[HSE06 hybrid DFT] iridium(III) sulfate (Ir2(SO4)3) in R-3: cell volume V (hexagonal axes, Z = 6) = 1290 Å³, volume per atom = 12.65 Å³
[r2SCAN+D3(BJ)] Ag2N2C2SO in Pm: cell volume V (8 atoms) = 130.7 Å³
[r2SCAN meta-GGA] Sr4GeSi3O8(OH)8 in P2: cell volume V = 352.6 Å³, number of formula units Z = 1
[N12] Cs2Li2CdHgSe4 in C222: cell volume V (20 atoms) = 569.4 Å³
[r2SCAN meta-GGA] LiGeBO4 in I-4: cell volume V (Z = 2) = 139.7 Å³, volume per atom = 9.980 Å³
[HSE06+D3] Cd3S2Br2 in R-3m: cell volume V (hexagonal axes) = 480.5 Å³, number of atoms in the cell = 21, volume per atom = 22.88 Å³
[DFT (PBEsol)] TaNb3N5 in Cm: cell volume V (18 atoms) = 198.3 Å³
[vdW-DF-cx] BiAsSe2 in P3m1: cell volume V (12 atoms) = 322.0 Å³
[MEAM (force field)] PtCu3 in I4/mmm: cell volume V = 101.5 Å³, number of atoms in the cell = 8
[DFT (PBEsol)] VFe2Pd4Pt2 in C2/m (remark: doubtful): cell volume V = 248.3 Å³, number of atoms in the cell = 18
[r2SCAN meta-GGA] MgCd2P2 in P-3m1: cell volume V (5 atoms) = 103.0 Å³
[r2SCAN meta-GGA] NaLi2BrCl2 in Cmc21: cell volume V (24 atoms) = 578.2 Å³
[SevenNet-0+D3(BJ) (machine-learned potential)] ZnHgI4 in P-4m2: cell volume V (6 atoms) = 226.8 Å³
[r2SCAN meta-GGA] LaRuGe in P4/nmm: cell volume V (6 atoms) = 133.2 Å³
[r2SCAN+rVV10] Pt2Ga2Te5 in P-3m1: cell volume V (36 atoms) = 942.1 Å³
[r2SCAN meta-GGA] TaPd2Ni in I4/mmm: cell volume V (8 atoms) = 113.6 Å³